Calculated properties

Q: What does r²SCAN+rVV10 give for ThTe₂I₂ in bilayer form (remark: this method failed a lab check: work of separation)?
A: The work of separation is 0.216 J/m².